Calculated properties

formula  symmetry  functional  result
Ag2TiMoO6  P4/mmm  DFT-r2SCAN  cell volume 116.5 Å³; number of atoms in the cell 10
Sc2HfN  Immm  rev-vdW-DF2  unit cell volume 142.5 Å³; number of atoms in the cell 8
La6Pb3O2  I4/mmm  DFT (LDA)  conventional cell volume (Z = 2) 618.8 Å³
HfPdSi  P-62m  DFT-r2SCAN  volume of the unit cell 144.6 Å³; number of formula units Z 3